r2SCAN gives CaY4Zn5 (space group P4/mmm) a Drude plasma energy ħΩ_p of 3.70 eV, an rms electron group velocity at E_F of 3.79 ×10⁵ m/s, an electrical resistivity times electron MFP of 15.5 ×10⁻¹⁶ Ω m², a lowest plasma frequency ω_p of 3.29 eV, a largest principal plasma frequency of 3.88 eV and a ρλ along the most favorable axis of 13.8 ×10⁻¹⁶ Ω m².
r2SCAN predicts that NaLaGa4 (space group P-6m2) has a Drude plasma energy ħΩ_p of 1.10 eV, an rms electron group velocity at E_F of 4.63 ×10⁵ m/s, an electrical resistivity times electron MFP of 203 ×10⁻¹⁶ Ω m², a lowest plasma frequency ω_p of 1.09 eV, a largest principal plasma frequency of 1.13 eV and a ρλ along the most favorable axis of 180 ×10⁻¹⁶ Ω m².
r2SCAN predicts that MnCu6Zn (space group No. 12) has a Drude plasma energy ħΩ_p of 5.34 eV, an rms electron group velocity at E_F of 6.91 ×10⁵ m/s, an electrical resistivity times electron MFP of 12.7 ×10⁻¹⁶ Ω m², a lowest plasma frequency ω_p of 4.30 eV, a largest principal plasma frequency of 5.96 eV and a ρλ along the most favorable axis of 10.6 ×10⁻¹⁶ Ω m².
r2SCAN gives Nb4MoRh (space group P2/m) a Drude plasma energy ħΩ_p of 4.00 eV, an rms electron group velocity at E_F of 3.65 ×10⁵ m/s, an electrical resistivity times electron MFP of 12.5 ×10⁻¹⁶ Ω m², a lowest plasma frequency ω_p of 3.66 eV, a largest principal plasma frequency of 4.23 eV and a ρλ along the most favorable axis of 11.6 ×10⁻¹⁶ Ω m².
r2SCAN+U predicts that BaCu4O4 (space group P4/nbm) has a Drude plasma energy ħΩ_p of 1.01 eV, an rms electron group velocity at E_F of 1.35 ×10⁵ m/s, an electrical resistivity times electron MFP of 72.4 ×10⁻¹⁶ Ω m², a lowest plasma frequency ω_p of 0.67 eV, a largest principal plasma frequency of 1.14 eV and a ρλ along the most favorable axis of 58.9 ×10⁻¹⁶ Ω m².
r2SCAN gives MoRh4Pt2 (space group P1) a Drude plasma energy ħΩ_p of 3.46 eV, an rms electron group velocity at E_F of 2.83 ×10⁵ m/s, an electrical resistivity times electron MFP of 12.9 ×10⁻¹⁶ Ω m², a lowest plasma frequency ω_p of 2.68 eV, a largest principal plasma frequency of 4.49 eV and a ρλ along the most favorable axis of 8.43 ×10⁻¹⁶ Ω m².
r2SCAN predicts that WCo5 (space group P-62m) has a Drude plasma energy ħΩ_p of 3.98 eV, an rms electron group velocity at E_F of 2.69 ×10⁵ m/s, an electrical resistivity times electron MFP of 9.23 ×10⁻¹⁶ Ω m², a lowest plasma frequency ω_p of 3.79 eV, a largest principal plasma frequency of 4.35 eV and a ρλ along the most favorable axis of 7.39 ×10⁻¹⁶ Ω m².
r2SCAN predicts that Sc3Pt3Zn (space group No. 63) has a Drude plasma energy ħΩ_p of 3.40 eV, an rms electron group velocity at E_F of 3.53 ×10⁵ m/s, an electrical resistivity times electron MFP of 17.0 ×10⁻¹⁶ Ω m², a lowest plasma frequency ω_p of 1.93 eV, a largest principal plasma frequency of 5.18 eV and a ρλ along the most favorable axis of 8.20 ×10⁻¹⁶ Ω m².
r2SCAN predicts that VMo2Cr6 (space group No. 12) has a Drude plasma energy ħΩ_p of 3.85 eV, an rms electron group velocity at E_F of 4.66 ×10⁵ m/s, an electrical resistivity times electron MFP of 17.0 ×10⁻¹⁶ Ω m², a lowest plasma frequency ω_p of 3.25 eV, a largest principal plasma frequency of 4.74 eV and a ρλ along the most favorable axis of 11.5 ×10⁻¹⁶ Ω m².
r2SCAN predicts that Ti2CrRh (space group P4/mmm) has a Drude plasma energy ħΩ_p of 4.20 eV, an rms electron group velocity at E_F of 4.20 ×10⁵ m/s, an electrical resistivity times electron MFP of 12.7 ×10⁻¹⁶ Ω m², a lowest plasma frequency ω_p of 4.10 eV, a largest principal plasma frequency of 4.39 eV and a ρλ along the most favorable axis of 10.8 ×10⁻¹⁶ Ω m².
r2SCAN predicts that V5Ga5Al2 (space group No. 12) has a Drude plasma energy ħΩ_p of 1.70 eV, an rms electron group velocity at E_F of 2.03 ×10⁵ m/s, an electrical resistivity times electron MFP of 38.2 ×10⁻¹⁶ Ω m², a lowest plasma frequency ω_p of 1.50 eV, a largest principal plasma frequency of 2.00 eV and a ρλ along the most favorable axis of 29.1 ×10⁻¹⁶ Ω m².
r2SCAN gives Ba3Zn3Si2 (space group Cmcm) a Drude plasma energy ħΩ_p of 1.83 eV, an rms electron group velocity at E_F of 2.63 ×10⁵ m/s, an electrical resistivity times electron MFP of 41.7 ×10⁻¹⁶ Ω m², a lowest plasma frequency ω_p of 1.36 eV, a largest principal plasma frequency of 2.11 eV and a ρλ along the most favorable axis of 30.9 ×10⁻¹⁶ Ω m².